Calculated properties

Cu1 In2 Mg8 (space group Immm) was studied in r2SCAN, where its L* (CIELAB colour) equals 91, its a* equals 0.00, its CIELAB yellow-blue coordinate b* equals -2 and its chroma (C*ab) equals 2.

cubic RbClO4 (space group F-43m) was studied in r2SCAN (remark: signs depend on the cell's orientation), where its SHG tensor component d14 equals -0.44 pm/V.

Within r2SCAN and r2SCAN+rVV10, K2CaZr(C2O4)4·8H2O (space group I-4) (remark: signs depend on the cell's orientation) is found to have an ionic contribution to the clamped EO tensor element r13 of -0.27 pm/V, an ionic contribution to the clamped EO tensor element r51 of -0.23 pm/V, an ionic contribution to the clamped EO tensor element r41 of 0.01 pm/V and an ionic contribution to the clamped EO tensor element r63 of 0.02 pm/V.

Within HSE06, Na3(CO3)F (space group R-3c) is found to have a calculated minimum direct band gap of 6.35 eV and a calculated fundamental gap including spin–orbit effects of 6.35 eV.

Hg3MoO6 (space group P-1) was studied in a photodiode's simulation (drift-diffusion, with HSE06's gap and AMSET on r2SCAN's bands), where its photodiode cut-off frequency equals 0.63 GHz, its bandwidth × quantum efficiency equals 0.63 GHz, its saturation photocurrent per unit area equals 62.5 A/cm² and its QE at 355 nm equals 100 %.

Within r2SCAN, Au1 Cu1 Ga2 La1 (space group P4/nmm) is found to have a near-Fermi-level density of states (DOS, window half-width ≈ 0.4 eV) of 0.500 states/eV per atom.

The (12-34) face of Ir2 Ru1 Zn9 (space group P-3m1) was studied in r2SCAN (remark: perhaps lowered by a distortion), where its surface energy γ equals 1.22 J/m^2.

Within r2SCAN, Ir1 Ti5 (space group Cmmm) (remark: metallic, and in good metals electrons carry most of the heat) is found to have a Pugh's ductility index (B/G) of 2.64, a longitudinal sound velocity vL of 5.29 km/s, a vt of 2.66 km/s, a Debye velocity of 2.98 km/s, a Debye temperature θD of 350 K and a minimum lattice thermal conductivity of 0.92 W/mK.

MoPd6Au2 (space group C2/m) was studied in HSE12s, where its atomic volume equals 15.4 Å³/atom.

Within vdW-DF3-opt1, the (10-10) surface of ScTiIr (space group P-62m) (3.8 Å film) is found to have a near-Fermi-level density of states (DOS, window half-width ≈ 0.2 eV) of 1.185 states/eV per atom.

Within r2SCAN, Ag5 Ga1 La6 (space group Immm) is found to have an atomic volume of 27.7 Å³/atom.

Within MS1, Cd1 Cs2 S2 (space group Ibam) (+0.8% isotropic strain within the (010) plane) is found to have a strain energy per atom of 0.371 meV atom⁻¹ and a mean biaxial stress (tension positive) of 0.294 GPa.

SrAs2 (space group P21/c) (temperature: 300) was studied in self-consistent phonons (a learned potential corrected by r2SCAN+rVV10, on DFT's structure as the potential relaxed it when warm), where its minimum static SCPH frequency in the supercell at 300 K with a machine-learned potential corrected to r2SCAN equals 16 cm^-1, its static frequency of the softest cell-doubling mode at 300 K (SCPH, r2SCAN-corrected potential) equals 16 cm^-1, its static-limit frequency of the softest q = 0 optical phonon at 300 K from SCPH with a machine-learned force field corrected to r²SCAN equals 19 cm^-1, its lowest optical ω_static(Γ), if polar (SCPH, 300 K, r2SCAN-corrected MLP) equals 19 cm^-1, its anharmonicity measure σ at 300 K from SCPH with an r2SCAN+rVV10-corrected potential equals 0.26 and its vibrational contribution to the free energy at 300 K by SCPH with an interatomic potential corrected to the r2SCAN level equals -47.0 meV atom⁻¹.

Within r2SCAN+rVV10 with HSE06 band edges, the 1L-antimonene/Os (0001) interface (remark: this method failed a lab check: a barrier's change between two contacts, against spectra) is found to have an n-type SBH of 0.909 eV and a p-type SBH of 0.560 eV.

Co6 Ge6 U1 (space group P6/mmm) (ε_[11-20] = +2.4%, uniaxial) was studied in MACE-MPA-0 (machine-learned potential), where its atomic volume equals 13.8 Å³/atom.

C1 In2 Ir2 Ni4 (space group P4/mmm) was studied in r2SCAN, where its shear modulus of elasticity equals 66.7 GPa, its Young's modulus E equals 181 GPa, its Poisson's ratio ν equals 0.35, its D_calc equals 12.4 g/cm^3, its bulk modulus equals 206 GPa and its universal anisotropic index equals 1.9.

Bi2H2ClI3 (space group P3m1) was studied in rVV10, where its lowest zone-centre optic mode frequency (negative when imaginary) equals -139.3 cm^-1.

Mobile holes (h⁺) in Be1 Mg1 Te2 (space group P-4m2) was studied in HSE06 + SOC, where its thermoelectric power (TEP) at 300 K with doping of 1e+18 per cubic centimetre equals 395 μV K⁻¹, its thermoelectric power (TEP) at 300 K with doping of 1e+19 per cubic centimetre equals 214 μV K⁻¹, its thermoelectric power (TEP) at 300 K with doping of 1e+20 per cubic centimetre equals 106 μV K⁻¹ and its thermoelectric power (TEP) at 300 K with doping of 1e+21 per cubic centimetre equals 41 μV K⁻¹.

The (511) face of Bi4 Ca1 O9 (space group Cmc2_1) was studied in r2SCAN, where its surface energy γ equals 0.85 J/m^2.

K3Na2LiI6 (space group C2/m) was studied in r2SCAN+rVV10, where its sodium electric field gradient (Vzz) equals 0.149 ×10²¹ V/m², its Na-site field-gradient asymmetry parameter equals 0.04, its absolute value of the nuclear quadrupole coupling constant of sodium equals 0.375 MHz, its highest NQR transition frequency for Na equals 0.187 MHz, its lithium electric field gradient (Vzz) equals 0.009 ×10²¹ V/m² and its Li-site field-gradient asymmetry parameter equals 0.15.

Within HSEsol, brucite (Mg(OH)2) is found to have a highest Γ-point phonon frequency including LO-TO splitting of 3888 cm^-1.

Au1 Ga1 Te4 Zn2 (space group I-42m) (at a temperature of 300 K) was studied in r2SCAN+rVV10, where its lattice thermal conductivity κL in the a direction equals 1.7 W/mK, its b-direction phonon thermal conductivity kph equals 1.7 W/mK and its κph ∥ c equals 1.4 W/mK.

Rb2CuRhBr6 (space group P-3m1) was studied in r2SCAN+rVV10, where its absolute value of the nuclear quadrupole coupling constant of bromine equals 260 MHz and its highest NQR transition frequency for Br equals 132 MHz.

Ag1 Bi1 S1 Te1 (space group R3m) (lattice fixed to that of NaBiSTe) was studied in PBEsol, where its calculated E_gap equals 0.34 eV.

amorphous Al76B24 oxide was studied in r2SCAN with HSE06's shift (remark: a learned potential made the glass), where its calculated Tauc gap energy ET equals 5.940 eV and its n at 633 nm equals 1.633.

Hg4 Pb2 S3 Se3 (space group P1) was studied in r2SCAN, where its lowest zone-centre optic mode frequency (negative when imaginary) equals 14.98 cm^-1, its direction-averaged optical dielectric constant equals 8.547 and its direction-averaged n(0) equals 2.924.

KNa4CuO2Se (space group P4/mmm) (-1.5% uniaxial strain along [001]) was studied in r2SCAN+rVV10, where its strain energy per atom equals 1.403 meV atom⁻¹ and its σ_uniaxial (tensile > 0) equals -1.507 GPa.

Within r2SCAN+rVV10 shifted to the HSE06 gap, Cl6 Eu1 Fr2 Rb1 (space group R-3m) is found to have a n(0) of 1.60, a high-frequency dielectric constant ε∞ of 2.55, a n(589 nm) of 1.63, a Δn (long-wavelength limit) of 0.005, a birefringence at 589 nm of 0.010 and an Abbe's number of 19.

Br1 In1 (space group I4_1/amd) was studied in r2SCAN+rVV10 shifted to the HSE06 gap, where its calculated optical absorption onset relative to Eg equals 0.51 eV, its direct absorption onset at α = 10 μm⁻¹ equals 2.68 eV, its coefficient of direct absorption for 589 nm light equals 3.7 per μm and its ideal solar cell efficiency for a 0.5 μm thick absorber with direct absorption only equals 18.7 %.

Within r2SCAN with HSE06 band edges, a F substitutional on O (FO) in alpha-PbO2 (host decomposition products as atomic reservoirs) (remark: further charges may be stable; Its formation energy is below zero at every Fermi level, so either the crystal takes up this defect in bulk, or a competing phase that would limit it isn't listed) is found to have a defect formation energy at the valence band maximum (q = +1) of -1.54 eV.

Eu3 F10 Rb1 (space group Fm-3m) was studied in r2SCAN, where its net magnetization equals 1.01 T.

Within r2SCAN, Al3 Cu4 Ga1 La2 (space group P-4m2) is found to have a C_abs/V of a small sphere in water (400–700 nm) of 22 μm²/μm³ and a C_abs/V of a small sphere in water (700–1350 nm) of 5.9 μm²/μm³.